First-principles data

crystal	space group	theory	result
tellurium	Pnnm, orthorhombic	r2SCAN+rVV10	resistivity times mean free path along worst axis 139 ×10⁻¹⁶ Ω m²
Mg₈Sr₃Zn₃	Immm, orthorhombic	r²SCAN	resistivity times mean free path along worst axis 24.9 ×10⁻¹⁶ Ω m²
CaFeAl11	C2/m	r²SCAN	resistivity times mean free path along worst axis 27.3 ×10⁻¹⁶ Ω m²
Ga₄Ge₄Sr₃	C2/m, monoclinic	r²SCAN	resistivity times mean free path along worst axis 52.1 ×10⁻¹⁶ Ω m²
LaS₆Sc₄	Cmcm, orthorhombic	r²SCAN	resistivity times mean free path along worst axis 185 ×10⁻¹⁶ Ω m²
AgAl₈Ca₃	R3m, rhombohedral	r²SCAN	resistivity times mean free path along worst axis 16.3 ×10⁻¹⁶ Ω m²
Hf2PdGa	Amm2	r²SCAN	resistivity times mean free path along worst axis 21.9 ×10⁻¹⁶ Ω m²
Hf₂Pt₂Sr	I4/mmm, tetragonal	r²SCAN	resistivity times mean free path along worst axis 24.1 ×10⁻¹⁶ Ω m²
Ga₂PdZr	Pnma, orthorhombic	r²SCAN	resistivity times mean free path along worst axis 106 ×10⁻¹⁶ Ω m²
B₂La₃N₃	P2/m, monoclinic	r²SCAN	resistivity times mean free path along worst axis 46.0 ×10⁻¹⁶ Ω m²
LaO₆Ru₂Sr	Pmn2₁, orthorhombic	r²SCAN	resistivity times mean free path along worst axis 59.7 ×10⁻¹⁶ Ω m²; spin polarisation of current -100 %
BiO₆RhTi	P312, trigonal	r²SCAN	resistivity times mean free path along worst axis 78.2 ×10⁻¹⁶ Ω m²